Calculated properties

ZrSn₂GeO₈ [No. 6]; PBEsol; volume of the conventional unit cell (Z = 1): 140.0 Å³
ordered Ga₀.₅Al₀.₅P₀.₇₅As₀.₂₅ [No. 8]; PW91; volume of the conventional unit cell (16 atoms): 350.2 Å³; volume per atom: 21.89 Å³
Pt₂FeGa [No. 139]; r2SCAN; volume of the conventional unit cell: 114.0 Å³; number of atoms in the cell: 8; volume per atom: 14.25 Å³
In6Rh2Pt [P-3m1]; SOGGA11; volume of the conventional unit cell: 198.6 Å³; number of atoms in the cell: 9
In₇Sn₂ [No. 162]; r2SCAN; volume of the conventional unit cell: 238.7 Å³; number of atoms in the cell: 9
diamond (carbon); SevenNet-0 (machine-learned potential); volume of the conventional unit cell (8 atoms): 45.55 Å³; volume per atom: 5.693 Å³
Mg₂ZrO₄ [No. 74]; SevenNet-0 (machine-learned potential); volume of the conventional unit cell: 341.7 Å³; number of atoms in the cell: 28
HfTa₂N [No. 129]; PET-OMat-S (machine-learned potential); volume of the conventional unit cell: 121.7 Å³; number of atoms in the cell: 8
TaTiCo₆ [No. 65]; r2SCAN (remark: doubtful); volume of the conventional unit cell (Z = 2): 192.3 Å³
orthorhombic copper germanium selenide; r2SCAN; volume of the conventional unit cell: 258.8 Å³; number of atoms in the cell: 12; volume per atom: 21.57 Å³
SiGe [P4322]; Tersoff (force field); volume of the conventional unit cell: 170.2 Å³; number of formula units Z: 4
SrPdSb [No. 194]; PBEsol; volume of the conventional unit cell: 159.2 Å³; number of formula units Z: 2; volume per atom: 26.54 Å³